Computed values

RuIrGeSi (space group P4mm) by PBEsol+DMFT → Sommerfeld coefficient γ 4.392 mJ/(mol K²)
monoclinic Pt6Co2Fe (space group C2/m, No. 12) by r2SCAN meta-GGA → E_hull 43 meV atom⁻¹, cohesive energy 5.54 eV atom⁻¹, N(E_F) 0.67 per eV per atom, unrenormalised electronic heat capacity coefficient 14.22 mJ/(mol K²), density 17.42 g cm⁻³, ΔE_f with SOC -0.170 eV atom⁻¹
monoclinic V4Sc2O9 (space group P2/c, No. 13) by r2SCAN+U → vibrational entropy at 50 K 6 J/(mol K), vibrational entropy at 100 K 38 J/(mol K), vibrational entropy at 200 K 140 J/(mol K), vibrational entropy at 298 K 238 J/(mol K), vibrational entropy at 600 K 464 J/(mol K), vibrational entropy at 1000 K 645 J/(mol K)
tetragonal AlNiSc2 (space group P4/mmm, No. 123), (110) facet, 6.8 Å slab by PBEsol+DMFT → Sommerfeld coefficient γ 10.616 mJ/(mol K²)